Simulation summary

[r2SCAN+rVV10] ordered BaTe0.75S0.25 (Pmmm): elastic constant (C11) = 60.9 GPa, elastic constant (C12) = 10.1 GPa, elastic constant (C13) = 34.1 GPa, elastic constant (C22) = 82.9 GPa, elastic constant (C23) = 10.2 GPa, elastic constant (C33) = 61.4 GPa
[r2SCAN+rVV10] CsSbCl4 (C2/m): elastic constant (C46) = -0.8 GPa
[r2SCAN+rVV10] C12H14N2OS (P-1): elastic constant (C24) = 7.3 GPa, elastic constant (C25) = 0.4 GPa, elastic constant (C26) = -3.5 GPa, elastic constant (C34) = 1.1 GPa, elastic constant (C35) = 3.1 GPa, elastic constant (C36) = 1.2 GPa
[r2SCAN] V4MnRu (Cmmm): elastic constant (C44) = 91.4 GPa, elastic constant (C55) = 121 GPa, elastic constant (C66) = 91.1 GPa
[r2SCAN] CaY2ScS4 (P2/m): elastic constant (C46) = 25.2 GPa
[r2SCAN] Be4Si2O7(OH)2 (Cmc21): elastic constant (C11) = 226 GPa, elastic constant (C12) = 7.1 GPa, elastic constant (C13) = 24.7 GPa, elastic constant (C22) = 142 GPa, elastic constant (C23) = 13.0 GPa, elastic constant (C33) = 240 GPa
[r2SCAN] Ca2YTaO6 (P2_1/c): elastic constant (C44) = 84.5 GPa, elastic constant (C55) = 72.9 GPa, elastic constant (C66) = 91.1 GPa, elastic constant (C15) = 0.3 GPa, elastic constant (C25) = 13.9 GPa, elastic constant (C35) = -17.0 GPa
[r2SCAN] SrPt4In (F-43m): elastic constant (C11) = 197 GPa, elastic constant (C12) = 122 GPa, elastic constant (C44) = 52.3 GPa
[r2SCAN+rVV10] Ba6PtP (C2/m): elastic constant (C11) = 29.8 GPa, elastic constant (C12) = 5.1 GPa, elastic constant (C13) = 11.4 GPa, elastic constant (C22) = 16.7 GPa, elastic constant (C23) = 5.2 GPa, elastic constant (C33) = 27.6 GPa
[r2SCAN+U] MgNb4VO12 (P1): elastic constant (C44) = 61.8 GPa, elastic constant (C55) = 66.7 GPa, elastic constant (C66) = 32.9 GPa, elastic constant (C14) = 9.4 GPa, elastic constant (C15) = 1.3 GPa, elastic constant (C16) = -1.1 GPa
[r2SCAN] ScPdGa3 (Pm-3m): elastic constant (C11) = 168 GPa, elastic constant (C12) = 81.2 GPa, elastic constant (C44) = 54.1 GPa
[r2SCAN] BiVO4 (Pnna) (remark: elastically unstable): elastic constant (C11) = 104 GPa, elastic constant (C12) = 44.5 GPa, elastic constant (C13) = 31.8 GPa, elastic constant (C22) = 168 GPa, elastic constant (C23) = 79.8 GPa, elastic constant (C33) = 115 GPa
[r2SCAN] Sr2AuGa3Al4 (P-4m2): elastic constant (C11) = 104 GPa, elastic constant (C12) = 41.9 GPa, elastic constant (C13) = 43.6 GPa, elastic constant (C33) = 123 GPa, elastic constant (C44) = 36.2 GPa, elastic constant (C66) = 37.8 GPa
[r2SCAN+rVV10] Ba6SbTe2I3 (C2/m): elastic constant (C46) = 12.0 GPa
[r2SCAN] CaMgZn (P4/nmm): elastic constant (C11) = 47.2 GPa, elastic constant (C12) = 33.4 GPa, elastic constant (C13) = 29.9 GPa, elastic constant (C33) = 51.8 GPa, elastic constant (C44) = 25.8 GPa, elastic constant (C66) = 35.5 GPa
[r2SCAN+rVV10] Sr4Sn2Bi5 (P2/m): elastic constant (C44) = 20.0 GPa, elastic constant (C55) = 12.0 GPa, elastic constant (C66) = 17.2 GPa, elastic constant (C15) = 0.1 GPa, elastic constant (C25) = 4.4 GPa, elastic constant (C35) = -5.0 GPa
[r2SCAN] CaLaPdZn (Amm2): elastic constant (C11) = 64.9 GPa, elastic constant (C12) = 41.1 GPa, elastic constant (C13) = 49.2 GPa, elastic constant (C22) = 62.2 GPa, elastic constant (C23) = 39.6 GPa, elastic constant (C33) = 53.3 GPa
[r2SCAN+rVV10] C15H12N2O3 (P2_1): elastic constant (C46) = 0.0 GPa
[r2SCAN] Rb3InSi5O12(OH)2 (Cc): elastic constant (C44) = 23.0 GPa, elastic constant (C55) = 19.2 GPa, elastic constant (C66) = 45.8 GPa, elastic constant (C15) = -1.1 GPa, elastic constant (C25) = -7.0 GPa, elastic constant (C35) = -16.2 GPa
[r2SCAN+U] Li2Mn3GaO8 (C2/m): elastic constant (C11) = 259 GPa, elastic constant (C12) = 81.4 GPa, elastic constant (C13) = 77.3 GPa, elastic constant (C22) = 282 GPa, elastic constant (C23) = 62.9 GPa, elastic constant (C33) = 248 GPa
[r2SCAN] Ca2Au2SbP (P3m1): elastic constant (C11) = 145 GPa, elastic constant (C12) = 80.8 GPa, elastic constant (C13) = 25.5 GPa, elastic constant (C33) = 72.0 GPa, elastic constant (C44) = 24.4 GPa, elastic constant (C14) = 3.3 GPa
[r2SCAN] TlV5Se8 (Cm): elastic constant (C44) = 35.6 GPa, elastic constant (C55) = 29.0 GPa, elastic constant (C66) = 31.2 GPa, elastic constant (C15) = 2.2 GPa, elastic constant (C25) = 5.5 GPa, elastic constant (C35) = 8.6 GPa
[r2SCAN+rVV10] C13H12Cl2N4OPb (P-1): elastic constant (C11) = 30.4 GPa, elastic constant (C12) = 16.7 GPa, elastic constant (C13) = 17.8 GPa, elastic constant (C22) = 29.9 GPa, elastic constant (C23) = 22.2 GPa, elastic constant (C33) = 29.1 GPa
[r2SCAN+rVV10] C2H4K2N8O2 (P2_1/c): elastic constant (C44) = 9.4 GPa, elastic constant (C55) = 6.5 GPa, elastic constant (C66) = 22.8 GPa, elastic constant (C15) = 1.5 GPa, elastic constant (C25) = 3.1 GPa, elastic constant (C35) = 5.2 GPa
[r2SCAN] SrMg11Au (C2/m): elastic constant (C11) = 80.2 GPa, elastic constant (C12) = 20.7 GPa, elastic constant (C13) = 20.5 GPa, elastic constant (C22) = 73.1 GPa, elastic constant (C23) = 31.6 GPa, elastic constant (C33) = 67.9 GPa
[r2SCAN+rVV10] C16H7CuN9 (P-1): elastic constant (C11) = 24.8 GPa, elastic constant (C12) = 7.5 GPa, elastic constant (C13) = 15.9 GPa, elastic constant (C22) = 16.3 GPa, elastic constant (C23) = 14.6 GPa, elastic constant (C33) = 38.5 GPa
[r2SCAN] Ti2RhIr (Cmmm): elastic constant (C11) = 357 GPa, elastic constant (C12) = 176 GPa, elastic constant (C13) = 141 GPa, elastic constant (C22) = 328 GPa, elastic constant (C23) = 174 GPa, elastic constant (C33) = 364 GPa
[r2SCAN] ordered YAs0.25P0.75 (Cmmm): elastic constant (C11) = 166 GPa, elastic constant (C12) = 30.2 GPa, elastic constant (C13) = 66.0 GPa, elastic constant (C22) = 203 GPa, elastic constant (C23) = 30.3 GPa, elastic constant (C33) = 166 GPa
[r2SCAN] Ca2Rh2Zn (C2/c): elastic constant (C44) = 28.9 GPa, elastic constant (C55) = 37.7 GPa, elastic constant (C66) = 22.6 GPa, elastic constant (C15) = -15.3 GPa, elastic constant (C25) = 3.1 GPa, elastic constant (C35) = -5.3 GPa
[PBEsol+U] MgMnTi(PO4)3 (Cc): elastic constant (C46) = -1.6 GPa
[r2SCAN] Rb2W2O7 (P2_1/c): elastic constant (C11) = 123 GPa, elastic constant (C12) = 28.1 GPa, elastic constant (C13) = 58.5 GPa, elastic constant (C22) = 54.1 GPa, elastic constant (C23) = 34.8 GPa, elastic constant (C33) = 152 GPa
[r2SCAN] Y3CoSn3 (C2/m): elastic constant (C46) = 1.2 GPa